Calculated properties

At the DFT-PBEsol level, Al4NPAs2 (space group #82) shows a cell volume of 292.6 Å³ and a number of atoms in the cell of 16.
According to hybrid DFT (HSE06), MgZnCdO3 (space group #1) has a unit cell volume of 158.1 Å³ and a number of atoms in the cell of 12.
At the DFT (r2SCAN) level, NaZnInF4 (space group #11) shows a conventional cell volume (Z = 2) of 207.9 Å³.
According to DFT (r2SCAN), Mg8Ru (space group I4/mmm) has a conventional cell volume of 363.6 Å³, a number of formula units Z of 2 and a volume per atom of 20.20 Å³.
At the DFT-PBEsol level, Be2Mg4TeSe2S3 (space group #8) shows a volume of the unit cell of 532.1 Å³, a number of formula units Z of 2 and a volume per atom of 22.17 Å³.
According to PBE+D3(BJ), Hf2ZrSe4Te2 (space group C2/m) has a unit cell volume of 467.7 Å³ and a number of formula units Z of 2.
According to DFT (r2SCAN), sodium cobalt oxide (space group #227) has a conventional cell volume of 582.4 Å³ and a number of formula units Z of 16.
According to MEAM (force field), Co2Pd (space group Immm) has a volume of the conventional unit cell (6 atoms) of 74.75 Å³ and a volume per atom of 12.46 Å³.
According to DFT-PBEsol, Ag3AsS3 (space group R3c) has a unit cell volume (hexagonal axes) of 859.2 Å³, a number of formula units Z of 6 and a volume per atom of 20.46 Å³.
At the DFT (r2SCAN) level, Cu3Se2S (space group #38) shows a cell volume V of 222.5 Å³ and a number of formula units Z of 2.
According to DFT (r2SCAN), CsNaF2 (space group Pna21) has a cell volume of 370.6 Å³ and a number of formula units Z of 4.
According to MACE-MPA-0 (machine-learned potential), K6TaNbO16 (space group #5) has a conventional cell volume of 786.9 Å³ and a number of formula units Z of 2.
According to PBE+D3, S2O7I3Cl3 (space group #1) has a cell volume of 356.7 Å³ and a number of atoms in the cell of 15.
According to rigid-ion Morse (force field), Ba3SrZr2O8 (space group Amm2) has a volume of the conventional unit cell of 469.2 Å³ and a number of formula units Z of 2.
According to DFT-PBE, HfCoSi4 (space group Amm2) has a cell volume of 170.3 Å³, a number of atoms in the cell of 12 and a volume per atom of 14.19 Å³.
According to DFT (r2SCAN), NaLiBa2H6 (space group #187) has a volume of the unit cell of 278.8 Å³ and a number of formula units Z of 2.
At the DFT (r2SCAN) level, ScNb2Mn3 (space group #123) shows a unit cell volume (Z = 1) of 103.3 Å³.
According to DFT (LDA), PbHgS2 (space group #160) has a cell volume V (hexagonal axes, Z = 3) of 345.8 Å³.
At the r2SCAN+rVV10 level, SrRh4Sb2 (space group #140) shows a cell volume V (Z = 4) of 535.9 Å³.
At the SCAN+rVV10 level, Ba2TeH2 (space group #139) shows a cell volume (10 atoms) of 265.2 Å³.
At the DFT-PBEsol level, Zr2N (space group #136) shows a unit-cell volume of 94.49 Å³ and a number of atoms in the cell of 6.
At the MACE-MPA-0 (machine-learned potential) level, BaMgAu (space group #189) shows a cell volume V (9 atoms) of 270.7 Å³.
According to DFT (r2SCAN), YCu2P2 (space group #164) has a cell volume of 84.05 Å³, a number of atoms in the cell of 5 and a volume per atom of 16.81 Å³.
According to LAK, Li2AuSb (space group #216) has a cell volume V of 295.7 Å³ and a number of atoms in the cell of 16.